First-principles data

Ga2Pd2Ce (P4/nmm, No. 129) / r2SCAN / maximum ρλ over the transport axes: 35.7 ×10⁻¹⁶ Ω m²
Al6Ni6La (Immm, No. 71) / r2SCAN / maximum ρλ over the transport axes: 21.3 ×10⁻¹⁶ Ω m²
Cr4Hf2Ge3C3 (C2/c, No. 15) / r2SCAN / maximum ρλ over the transport axes: 35.9 ×10⁻¹⁶ Ω m²
AuPd2RhSc4 (R-3m, No. 166) / r2SCAN / maximum ρλ over the transport axes: 10.6 ×10⁻¹⁶ Ω m²
GaTi2Hf (Cmcm, No. 63) / r2SCAN / maximum ρλ over the transport axes: 32.5 ×10⁻¹⁶ Ω m²
Dy3Pt2Ga9 (Immm) / r2SCAN / maximum ρλ over the transport axes: 36.5 ×10⁻¹⁶ Ω m²
Ga2Pt9Fe (P4/mmm, No. 123) / r2SCAN / maximum ρλ over the transport axes: 15.6 ×10⁻¹⁶ Ω m²
Zn2Au4LaCa (P4/mmm, No. 123) / r2SCAN / maximum ρλ over the transport axes: 13.5 ×10⁻¹⁶ Ω m²
CuPdY (Cmcm, No. 63) / r2SCAN / maximum ρλ over the transport axes: 22.8 ×10⁻¹⁶ Ω m²
CeZrTaN3 (P21/m) / r2SCAN / maximum ρλ over the transport axes: 44.1 ×10⁻¹⁶ Ω m²
AlGaPt2La (P4/nmm, No. 129) / r2SCAN / maximum ρλ over the transport axes: 28.1 ×10⁻¹⁶ Ω m²
La4In2S (C2/m) / r2SCAN / maximum ρλ over the transport axes: 78.5 ×10⁻¹⁶ Ω m²